Calculated properties

Task: estimate the r2SCAN + SOC result for Ac3O4Br in Cmcm, no. 63.
Answer: spin splitting ΔE_VB 0.00 meV, linear-in-k valence-band spin-splitting parameter 0.00 eV Å, CB spin splitting 0.00 meV and CB spin-splitting coefficient α 0.00 eV Å